First-principles data

According to r2SCAN+rVV10, SnO2 (stannic oxide) (space group I-42d, tetragonal) has a heat of formation of -1.42 eV per atom. Measurements on SnO2 (rutile, P42/mnm) find a formation enthalpy of -138.8 kcal/mol. According to GW (G0W0@PBEsol), zinc-blende gallium(III) phosphide (space group F-43m, cubic) (ε_biax = +1% in the (001) plane) has a calculated Eg (direct) of 2.571 eV. As measured, unstrained GaP (zincblende, F-43m) has a smallest direct gap of 2.78 eV (300 K, at zone centre).